Simulation summary

We ran r2SCAN on tetragonal SrNiRuB2 in I-4m2 and found that its imaginary part of the dielectric constant due to interband transitions at 3 eV is 9.3 and its imaginary part of the dielectric constant due to interband transitions at 5 eV is 5.1. When trigonal CaMgGa2Al2 in P-3m1 is calculated with r2SCAN, the imaginary part of the dielectric constant due to interband transitions at 3 eV is 13 and the imaginary part of the dielectric constant due to interband transitions at 5 eV is 5.9. When tetragonal ScNb2Pd9 in I4/mmm is calculated with r2SCAN, the imaginary part of the dielectric constant due to interband transitions at 0.5 eV is 29, the imaginary part of the dielectric constant due to interband transitions at 0.75 eV is 32, the imaginary part of the dielectric constant due to interband transitions at 1 eV is 21, the imaginary part of the dielectric constant due to interband transitions at 1.25 eV is 25, the imaginary part of the dielectric constant due to interband transitions at 1.5 eV is 31 and the imaginary part of the dielectric constant due to interband transitions at 2 eV is 28. We ran r2SCAN on tetragonal La2Pd4Zn3In in P-4m2 and found that its imaginary part of the dielectric constant due to interband transitions at 0.5 eV is 107, its imaginary part of the dielectric constant due to interband transitions at 0.75 eV is 65, its imaginary part of the dielectric constant due to interband transitions at 1 eV is 39, its imaginary part of the dielectric constant due to interband transitions at 1.25 eV is 23, its imaginary part of the dielectric constant due to interband transitions at 1.5 eV is 17 and its imaginary part of the dielectric constant due to interband transitions at 2 eV is 11. We ran r2SCAN on tetragonal ScNi2P2 in I4/mmm and found that its imaginary part of the dielectric constant due to interband transitions at 0.5 eV is 31, its imaginary part of the dielectric constant due to interband transitions at 0.75 eV is 40, its imaginary part of the dielectric constant due to interband transitions at 1 eV is 22, its imaginary part of the dielectric constant due to interband transitions at 1.25 eV is 29, its imaginary part of the dielectric constant due to interband transitions at 1.5 eV is 22 and its imaginary part of the dielectric constant due to interband transitions at 2 eV is 17. When monoclinic Pd8SbAs2 in C2/m is calculated with r2SCAN, the imaginary part of the dielectric constant due to interband transitions at 0.5 eV is 62, the imaginary part of the dielectric constant due to interband transitions at 0.75 eV is 46, the imaginary part of the dielectric constant due to interband transitions at 1 eV is 32, the imaginary part of the dielectric constant due to interband transitions at 1.25 eV is 24, the imaginary part of the dielectric constant due to interband transitions at 1.5 eV is 20 and the imaginary part of the dielectric constant due to interband transitions at 2 eV is 16. When orthorhombic NiRu5Ga6 in Immm is calculated with r2SCAN, the imaginary part of the dielectric constant due to interband transitions at 0.5 eV is 66, the imaginary part of the dielectric constant due to interband transitions at 0.75 eV is 27, the imaginary part of the dielectric constant due to interband transitions at 1 eV is 15, the imaginary part of the dielectric constant due to interband transitions at 1.25 eV is 9.5, the imaginary part of the dielectric constant due to interband transitions at 1.5 eV is 9.4 and the imaginary part of the dielectric constant due to interband transitions at 2 eV is 13. We ran r2SCAN on ErCdGa in P-62m and found that its imaginary part of the dielectric constant due to interband transitions at 0.5 eV is 22, its imaginary part of the dielectric constant due to interband transitions at 0.75 eV is 31, its imaginary part of the dielectric constant due to interband transitions at 1 eV is 41, its imaginary part of the dielectric constant due to interband transitions at 1.25 eV is 33, its imaginary part of the dielectric constant due to interband transitions at 1.5 eV is 30 and its imaginary part of the dielectric constant due to interband transitions at 2 eV is 26. When Hf2V2C3 in C2/m is calculated with r2SCAN, the imaginary part of the dielectric constant due to interband transitions at 3 eV is 12 and the imaginary part of the dielectric constant due to interband transitions at 5 eV is 11. We ran r2SCAN on tetragonal SrIrGa in P4/nmm and found that its imaginary part of the dielectric constant due to interband transitions at 3 eV is 11 and its imaginary part of the dielectric constant due to interband transitions at 5 eV is 4.6. We ran r2SCAN on tetragonal NbV4W5 in P4/mmm and found that its imaginary part of the dielectric constant due to interband transitions at 0.5 eV is 46, its imaginary part of the dielectric constant due to interband transitions at 0.75 eV is 29, its imaginary part of the dielectric constant due to interband transitions at 1 eV is 27, its imaginary part of the dielectric constant due to interband transitions at 1.25 eV is 26, its imaginary part of the dielectric constant due to interband transitions at 1.5 eV is 26 and its imaginary part of the dielectric constant due to interband transitions at 2 eV is 24. When CaRhSb in Pnma is calculated with r2SCAN, the imaginary part of the dielectric constant due to interband transitions at 0.5 eV is 67, the imaginary part of the dielectric constant due to interband transitions at 0.75 eV is 38, the imaginary part of the dielectric constant due to interband transitions at 1 eV is 23, the imaginary part of the dielectric constant due to interband transitions at 1.25 eV is 15, the imaginary part of the dielectric constant due to interband transitions at 1.5 eV is 8.6 and the imaginary part of the dielectric constant due to interband transitions at 2 eV is 6.8.